Within DFT (r2SCAN), BeO₂Zn in No. 26 is found to have an interband spacing to the next-higher band at the electron band edge of 3.76 eV, a minimum splitting between the top two valence bands near the VBM of 0.18 eV, an effective hole mass mh* along the direction of smallest mass of 0.72 m0, a hole effective mass in the heaviest direction of 4.88 m0, a splitting between the spin-up and spin-down valence band maxima of 0.00 eV and a separation ΔE between the top valence band and the next lower band at the hole band edge of 0.23 eV.